First-principles data

MnSn (P4/mmm) by DFT-PBE => unit-cell volume 37.42 Å³, number of atoms in the cell 2, volume per atom 18.71 Å³
Ag2CoNi (No. 187) by EAM (force field) => unit-cell volume (8 atoms) 115.2 Å³, volume per atom 14.40 Å³
trigonal lithium hexafluorozirconate by revPBE+D3 => unit-cell volume (9 atoms) 102.8 Å³
C4H7BrINO2 (No. 9) by DFT-HSE06 => unit-cell volume (Z = 4) 1051 Å³